Simulation summary

formula; symmetry; functional; result
BiSbSe3; #11; optB88-vdW; "cell volume (Z = 2) 295.4 Å³; volume per atom 29.54 Å³"
Fe2MnGa; #225; OFR2; cell volume (16 atoms) 177.3 Å³
Pd3Au2Bi; P-3m1; r²SCAN; cell volume (Z = 1) 105.0 Å³
VCu2; #71; PET-OMat-S (machine-learned potential); "cell volume (6 atoms) 73.43 Å³; volume per atom 12.24 Å³"
Sc4HfZr3Ir4Co4; #215; PET-OMat-S (machine-learned potential); "cell volume 268.4 Å³; number of atoms in the cell 16; volume per atom 16.78 Å³"
TaNb6N7; #148; MACE-MPA-0 (machine-learned potential); "cell volume (hexagonal axes) 468.8 Å³; number of atoms in the cell 42"
Sb2Ge2Se2S3; #156; DFT-LDA; cell volume (9 atoms) 197.6 Å³
Cd2AsCl; R-3m; PET-OMat-S (machine-learned potential); cell volume (hexagonal axes, 12 atoms) 296.1 Å³
BaMgO2; #63; GGA-PBEsol; "cell volume 247.2 Å³; number of atoms in the cell 16; volume per atom 15.45 Å³"
Zr5Al3; P63/mcm; r²SCAN; cell volume (Z = 2) 333.4 Å³
YbNi2Si2; #139; GGA-PBEsol; "cell volume (10 atoms) 144.1 Å³; volume per atom 14.41 Å³"
Ca2La4Ge2I7; #12; r2SCAN+rVV10; "cell volume 1131 Å³; number of atoms in the cell 30"
PdCr2O4; I41/amd; r²SCAN; "cell volume 307.4 Å³; number of formula units Z 4"
Ba2CuAuO4; P4/mmm; HSE; "cell volume 136.6 Å³; number of formula units Z 1; volume per atom 17.08 Å³"
Lu3Ga5O12 garnet; -; r²SCAN; "cell volume (160 atoms) 1803 Å³; volume per atom 11.27 Å³"
RhCuAl3; #107; MACE-MPA-0 (machine-learned potential); cell volume (10 atoms) 141.1 Å³